Br3 Li2 Tl1 (space group P4̄m2); r2SCAN+rVV10; first-neighbor distance r(Li–Br): 2.50 angstrom; first-neighbor distance r(Tl–Br): 3.43 angstrom
Au2 Na1 (space group Fd3̄m); DFT (r2SCAN); nearest-neighbour Au–Au distance: 2.77 angstrom; first-neighbor distance r(Na–Au): 3.25 angstrom
F6 K2 Tl1 Y1 (space group R3); DFT (r2SCAN); first-neighbor distance r(Y–F): 2.17 angstrom; first-neighbor distance r(K–F): 2.59 angstrom; first-neighbor distance r(Tl–F): 2.66 angstrom
Al1 Mg1 Pd4 Sc2 (space group R3̄m); DFT (r2SCAN); first-neighbor distance r(Sc–Pd): 2.70 angstrom; first-neighbor distance r(Pd–Al): 2.71 angstrom; first-neighbor distance r(Mg–Pd): 2.79 angstrom
InGa2AlSe6 (space group C2/c); r2SCAN+rVV10; first-neighbor distance r(Ga–Se): 2.37 angstrom; first-neighbor distance r(Al–Se): 2.53 angstrom; first-neighbor distance r(In–Se): 2.68 angstrom
CuNiGe2O6 (space group C2/c); r2SCAN+U; first-neighbor distance r(Ge–O): 1.73 angstrom; first-neighbor distance r(Cu–O): 1.92 angstrom; first-neighbor distance r(Ni–O): 2.04 angstrom
Ce1 F2 La1 S2 (space group P4mm); DFT (r2SCAN); first-neighbor distance r(Ce–F): 2.57 angstrom; first-neighbor distance r(La–F): 2.57 angstrom; first-neighbor distance r(Ce–S): 2.91 angstrom; first-neighbor distance r(La–S): 2.95 angstrom
Ba2Pd3P3 (space group Immm); DFT (r2SCAN); nearest-neighbour P–P distance: 2.30 angstrom; first-neighbor distance r(Pd–P): 2.47 angstrom; first-neighbor distance r(Ba–Pd): 3.23 angstrom; first-neighbor distance r(Ba–P): 3.27 angstrom
C₆H₁₁N₇O₄ (space group P1̄); r2SCAN+rVV10; first-neighbor distance r(H–O): 0.97 angstrom; first-neighbor distance r(H–N): 1.01 angstrom; first-neighbor distance r(C–O): 1.24 angstrom; first-neighbor distance r(C–N): 1.33 angstrom; nearest-neighbour C–C distance: 1.39 angstrom
C₁₇H₁₄N₄S (space group P2₁); r2SCAN+rVV10; first-neighbor distance r(H–N): 1.01 angstrom; first-neighbor distance r(C–H): 1.08 angstrom; first-neighbor distance r(C–N): 1.29 angstrom; nearest-neighbour C–C distance: 1.37 angstrom; first-neighbor distance r(C–S): 1.68 angstrom
Mn5 Nb1 O24 P6 (space group P1); r2SCAN+U; first-neighbor distance r(P–O): 1.49 angstrom; first-neighbor distance r(Mn–O): 1.87 angstrom; first-neighbor distance r(Nb–O): 1.89 angstrom
C₂₅H₂₇N₃O₄ (space group P1); r2SCAN+rVV10; first-neighbor distance r(H–N): 1.01 angstrom; first-neighbor distance r(C–H): 1.08 angstrom; first-neighbor distance r(C–O): 1.23 angstrom; first-neighbor distance r(O–N): 1.23 angstrom; first-neighbor distance r(C–N): 1.33 angstrom; nearest-neighbour C–C distance: 1.38 angstrom
In5 Pd1 Rh4 (space group P4/mmm); DFT (r2SCAN); first-neighbor distance r(Rh–In): 2.77 angstrom; first-neighbor distance r(Pd–In): 2.83 angstrom
Cl5 In1 Pb1 Zn1 (space group C2/c); r2SCAN+rVV10; first-neighbor distance r(Zn–Cl): 2.27 angstrom; first-neighbor distance r(Pb–Cl): 2.79 angstrom; first-neighbor distance r(In–Cl): 2.91 angstrom
Cs1 Ga1 S3 Sr1 (space group Cmcm); r2SCAN+rVV10; first-neighbor distance r(Ga–S): 2.22 angstrom; first-neighbor distance r(Sr–S): 2.95 angstrom; first-neighbor distance r(Cs–S): 3.56 angstrom
Fe1 Ga1 Sc2 (space group P4/mmm); DFT (r2SCAN); first-neighbor distance r(Sc–Fe): 2.78 angstrom; first-neighbor distance r(Sc–Ga): 2.91 angstrom